r2SCAN predicts that (Pa,Zr)O_x-inserted amorphous SiO2/HfO2 (inserted cations: 75% Pa, 25% Zr) (remark: a learned potential made the glass) has a threshold shift of -0.098 V, an added thickness of 3.12 Å and an energy per cation from its crystalline oxide of 0.246 eV.

r2SCAN+rVV10 predicts that C2/m Hf2Te (001)/R-3m Sb2Te3 (0001) (remark: this method failed a lab check: work of separation) has a work of separation of 0.63 J/m².

r2SCAN gives interstitial H in Sc4As3Te (space group Cmmm) a binding energy of one added H atom of -0.74 eV, a volume that one added H atom takes up of 3.8 Å³ and a change of the cell's net moment with one H atom added of 0.00 μB.

r2SCAN+rVV10 gives Er6CoBr10 (space group #2) (for T = 300 K) a frequency below which heat is carried (50%) of 24 cm-1 and a frequency below which heat is carried (90%) of 62 cm-1.

r2SCAN gives Ta6Mo (space group #12) a reflectance (450 nm) of 47 %, a reflectance (550 nm) of 47 %, a reflectance (633 nm) of 50 % and a reflectance (650 nm) of 51 %.

r2SCAN with HSE06 band edges predicts that v_{O} in LaZnPO (space group #129) (remark: further charges may be stable) has a transition level above valence band (+2/+1) of 0.90 eV and a transition level below conduction band (+2/+1) of 0.53 eV.

PET-OMAD-S (machine-learned potential) predicts that NbVW2 (space group #225) (remark: without LO-TO splitting) has a highest zone-center phonon frequency of 266 cm-1.

r2SCAN+rVV10 predicts that Ba4Bi3 (space group I-43d) has a nearest neighbours (Ba–Bi) of 3.56 Å.

HSE06 predicts that CsOsF6 (space group #148) (uniaxial [1-100] strain of +3%) has a lowest optical phonon at the zone centre (negative if imaginary) of 15.39 cm⁻¹.

rev-vdW-DF2 gives Cd2Sn2Sb3 (space group #166) a density of 6.91 g/cm³, an energy above competing phases of 41 meV/atom and a states at Fermi level of 0.41 per eV per atom.

r2SCAN+U predicts that K2PaV2O7 (space group #12) has a sizes of spin moments (with spin-orbit coupling, V) of 1.06 μB and a net spin moment (with spin-orbit coupling) of 2.99 μB per formula unit.

v2-sregTM predicts that Au5Si (space group #38) has a density of states within about 0.2 eV of the Fermi level of 0.301 states/eV per atom.